| Formula | Space group | Theory | Remark | Result |
|---|---|---|---|---|
| RhZnAl2 | Cmme, #67 | r²SCAN | - | net magnetic moment 0.00 μB per formula unit |
| CaCoNiPb2 | P4_2/mmc, #131 | v2-sregTM | another spin order may be lower | total spin moment 1.28 μB/formula unit |
| VF3 | R-3c, #167 | LDA | - | total magnetic moment per formula unit 2.0 μB |
| PbCuAs2O7 | P2_1/c, #14 | r²SCAN | - | magnetic moment 0.00 μB per formula unit |